compound, space group, theory, formation energy from exact exchange plus RPA correlation (EXX+RPA) [eV atom⁻¹], RPA atomization energy per atom [eV atom⁻¹]
Hf3GaC, Cmcm, the RPA on formation and cohesion (on r²SCAN's orbitals), -0.71, 6.49